1. ScInSiS in P3m1: PBE+D3(BJ) unit cell volume (Z = 1) 95.69 Å³, volume per atom 23.92 Å³
2. HfNbCN in P4/mmm: MACE-MPA-0 (machine-learned potential) unit cell volume (4 atoms) 46.07 Å³
3. KV2F5 in Imm2: r2SCAN+U conventional cell volume 282.9 Å³, number of formula units Z 2
4. Ca₂Ni₄SiP₃ in #99: r²SCAN conventional cell volume 143.1 Å³, number of formula units Z 1
5. SnVO(PO₄) in #2: r2SCAN+U cell volume 202.7 Å³, number of atoms in the cell 16, volume per atom 12.67 Å³
6. TlHg₃O₂F₃ in #7: r2SCAN+rVV10 unit cell volume (18 atoms) 291.8 Å³, volume per atom 16.21 Å³
7. La₅Sn₂O₁₂ in #12: SevenNet-0 (machine-learned potential) unit cell volume 613.5 Å³, number of formula units Z 2, volume per atom 16.15 Å³
8. InAlN2 in P3m1: PET-OMat-S (machine-learned potential) cell volume V (4 atoms) 53.00 Å³
9. GdAgS₂ in #160: GGA-PBE unit cell volume (hexagonal axes) 323.6 Å³, number of atoms in the cell 12, volume per atom 26.96 Å³
10. IrCuCdH₆ in #5: r²SCAN cell volume V 182.0 Å³, number of atoms in the cell 18
11. HfCoNiSi₃ in #160: r²SCAN unit cell volume (hexagonal axes, Z = 3) 259.7 Å³
12. InSb₂Se₃ in #12: r2SCAN+rVV10 unit cell volume (24 atoms) 684.5 Å³, volume per atom 28.52 Å³
13. Cu₂ZnMn(AsO₄)₂ in #12: HSE volume of the conventional unit cell 321.4 Å³, number of formula units Z 2
14. Cr₂MnP₃ in #164: SevenNet-0 (machine-learned potential) (remark: doubtful: it relaxed to a cell whose proportions differ from the given one's by over 8%) volume of the conventional unit cell (Z = 2) 144.7 Å³
15. BiCoO₃ in #9: r2SCAN+U unit cell volume (Z = 4) 244.8 Å³, volume per atom 12.24 Å³
16. CaTi₂Pt₂ in #139: PET-OMat-S (machine-learned potential) unit cell volume (10 atoms) 204.1 Å³